DFT results

When CuU3O10 [P-1] is calculated with r²SCAN, the elastic stiffness constant C24 is 21.2 GPa, the elastic stiffness constant C25 is 16.2 GPa, the elastic stiffness constant C26 is -46.1 GPa, the elastic stiffness constant C34 is 22.2 GPa, the elastic stiffness constant C35 is 47.7 GPa and the elastic stiffness constant C36 is -38.7 GPa.

We ran r2SCAN+rVV10 on LaPS₄ [P2₁/m] and found that its elastic stiffness constant C46 is 2.7 GPa.

We ran r2SCAN+U on ZnVP₂O₇ [P-1] and found that its elastic stiffness constant C45 is -8.6 GPa, its elastic stiffness constant C46 is 4.6 GPa and its elastic stiffness constant C56 is -3.8 GPa.

We ran r²SCAN on Al3BC3 [P63cm] and found that its elastic stiffness constant C11 is 301 GPa, its elastic stiffness constant C12 is 107 GPa, its elastic stiffness constant C13 is 59.8 GPa, its elastic stiffness constant C33 is 378 GPa and its elastic stiffness constant C44 is 29.2 GPa.

When C₄H₁₂N₂S₂Zn [C2/c] is calculated with r2SCAN+rVV10, the elastic stiffness constant C44 is 3.2 GPa, the elastic stiffness constant C55 is 4.4 GPa, the elastic stiffness constant C66 is 5.4 GPa, the elastic stiffness constant C15 is 3.4 GPa, the elastic stiffness constant C25 is -0.9 GPa and the elastic stiffness constant C35 is -0.4 GPa.

We ran r²SCAN on Ba₂Sr₅Ca₄ [C2/m] and found that its elastic stiffness constant C46 is 4.4 GPa.

We ran r2SCAN+rVV10 on alpha-bismuth selenide and found that its elastic stiffness constant C11 is 85.3 GPa, its elastic stiffness constant C12 is 24.4 GPa, its elastic stiffness constant C13 is 19.1 GPa, its elastic stiffness constant C33 is 35.1 GPa, its elastic stiffness constant C44 is 18.1 GPa and its elastic stiffness constant C14 is -9.4 GPa.

We ran r²SCAN on LaRuIn₂ [Cmcm] and found that its elastic stiffness constant C44 is 51.8 GPa, its elastic stiffness constant C55 is 63.8 GPa and its elastic stiffness constant C66 is 6.6 GPa.